| Formula | Symmetry | Functional | Result |
|---|---|---|---|
| La2SiO4Te | Pbcm | DFT-HSE06 | calculated smallest direct band-gap energy E$_{g}$,dir 3.12 eV |
| triclinic C$_{34}$H$_{28}$O$_{16}$ | P$\bar{1}$ | DFT-r2SCAN | r2SCAN gap without SOC 1.16 eV |